First-principles data

crystal; symmetry; theory; formation enthalpy [eV atom⁻¹]
double perovskite Ba2MgWO6; Fm-3m; r2SCAN meta-GGA; -3.05
AlNbO₄ (aluminum orthoniobate); C2/c, No. 15; DFT (PBEsol); -2.90
sodium holmium titanium oxide (NaHoTi₂O₆); Pmn2₁, No. 31; DFT (PBEsol); -3.13
PbFeO(BO₃); Pnma, No. 62; r2SCAN+U; -1.99